- FeOF [P4_2/m]: r2SCAN+U ρ 4.60 g/cm³, formation energy with respect to competing phases 2 meV/atom; vs lab value: FeOF (rutile, P42/mnm): density 4.53 g/cm³ (directly observed density)
- technetium iridium boride TcIrB4 [Pmm2]: r2SCAN+rVV10 ρ 10.07 g/cm³, formation energy with respect to competing phases 17 meV/atom, crystal binding energy relative to isolated atoms 6.88 eV/atom, DOS at EF 0.27 per eV per atom
- NaAuBi intermetallic [F-43m]: r2SCAN+rVV10 ρ 9.39 g/cm³, formation energy with respect to competing phases 25 meV/atom, crystal binding energy relative to isolated atoms 2.77 eV/atom, DOS at EF 0.44 per eV per atom
- iron titanium vanadium oxide FeTi2VO7 [P-1]: r2SCAN+U ρ 4.54 g/cm³, formation energy with respect to competing phases 26 meV/atom
- potassium cobalt chloride KCoCl3 [R-3c]: r2SCAN+U ρ 2.93 g/cm³, formation energy with respect to competing phases 27 meV/atom
- sodium gold phosphide Na3AuP2 [P-1]: GGA-PBE ρ 3.51 g/cm³, formation energy with respect to competing phases 98 meV/atom, crystal binding energy relative to isolated atoms 2.58 eV/atom, DOS at EF 0.06 per eV per atom
- Cs3YF6 [Fm-3m]: GGA-PBE ρ 3.91 g/cm³, formation energy with respect to competing phases 31 meV/atom, crystal binding energy relative to isolated atoms 4.62 eV/atom
- TlSbO3 [Fd-3m]: r2SCAN+rVV10 ρ 8.41 g/cm³, formation energy with respect to competing phases 49 meV/atom, crystal binding energy relative to isolated atoms 4.12 eV/atom
- WNa3O3N [Pmn2_1]: r2SCAN+rVV10 ρ 4.22 g/cm³, formation energy with respect to competing phases 15 meV/atom, crystal binding energy relative to isolated atoms 4.93 eV/atom
- neodymium holmium sulfide NdHo3S6 [P2_1/m]: r²SCAN ρ 5.90 g/cm³, formation energy with respect to competing phases -10 meV/atom
- francium iron chloride Fr7Fe2Cl11 [C2/m]: r2SCAN+U+rVV10 ρ 5.21 g/cm³
- RhPtAl2 [P4/mmm]: GGA-PBEsol ρ 10.64 g/cm³, average nearest-neighbour interatomic distance 2.606 Å, lattice parameter along the a axis 3.090 Å, c 5.754 Å, ⟨dNN⟩ (Pt site, 8-fold coordination) 2.636 Å
- CaN6 [Fddd]: r2SCAN+rVV10 ρ 2.28 g/cm³, formation energy with respect to competing phases 65 meV/atom, crystal binding energy relative to isolated atoms 4.69 eV/atom; vs lab value: density 2.2 g/cm³
- Ta3Ni11Se2 [I4/mmm]: r2SCAN+rVV10 ρ 10.52 g/cm³, formation energy with respect to competing phases 73 meV/atom, crystal binding energy relative to isolated atoms 5.56 eV/atom, DOS at EF 0.53 per eV per atom
- MnSr2TeO6 [R-3]: r2SCAN+U ρ 5.78 g/cm³, formation energy with respect to competing phases -45 meV/atom
- V-phase Ni4Ti4Si7: r²SCAN ρ 5.39 g/cm³, formation energy with respect to competing phases -12 meV/atom, crystal binding energy relative to isolated atoms 5.39 eV/atom, DOS at EF 0.51 per eV per atom
- potassium technetium copper hydride KTcCuH9 [P-6m2]: r²SCAN ρ 3.16 g/cm³, crystal binding energy relative to isolated atoms 2.75 eV/atom
- BeCu2SiS4 [I-4]: r²SCAN ρ 3.67 g/cm³, formation energy with respect to competing phases -14 meV/atom, crystal binding energy relative to isolated atoms 4.25 eV/atom
- CoPdF6 [R-3]: r2SCAN+U ρ 4.80 g/cm³, formation energy with respect to competing phases -33 meV/atom
- gamma-Ni: r²SCAN ρ 9.26 g/cm³, formation energy with respect to competing phases 0 meV/atom, crystal binding energy relative to isolated atoms 4.65 eV/atom, DOS at EF 1.18 per eV per atom; vs lab value: density 8.9 g/cm³ (cubic, 293 K), cohesive energy 4.435 eV per atom
- lithium magnesium sulfide Li2MgS2 [P-3m1]: r2SCAN+rVV10 ρ 2.13 g/cm³, formation energy with respect to competing phases 23 meV/atom, crystal binding energy relative to isolated atoms 3.80 eV/atom
- sodium zinc hydride Na2ZnH4 [I-4]: r²SCAN ρ 1.76 g/cm³, crystal binding energy relative to isolated atoms 2.02 eV/atom
- cesium strontium osmium oxide CsSrOsO4 [P4/nmm]: r²SCAN ρ 7.12 g/cm³, crystal binding energy relative to isolated atoms 5.05 eV/atom
- Cs4CuO4 [C2/m]: r²SCAN ρ 5.14 g/cm³, formation energy with respect to competing phases 64 meV/atom, crystal binding energy relative to isolated atoms 3.09 eV/atom